Computed values

According to harmonic phonons in HSE06 (as a correction to r2SCAN's), BeGa2O4 (space group R-3) has a mean phonon frequency by HSE06 of 456.6 cm⁻¹, a zero-point energy by HSE06 of 84.9 meV per atom, a lowest phonon among the waves that double the cell (negative if imaginary) by HSE06 of 56 cm⁻¹ and a highest phonon by HSE06 of 895 cm⁻¹.